{"formula": "NbTaInC", "sg": "P-3m1", "xc": "DFT-HSE06", "volume of the conventional unit cell [Å³]": 124.3, "number of formula units Z": 2, "volume per atom [Å³]": 15.54}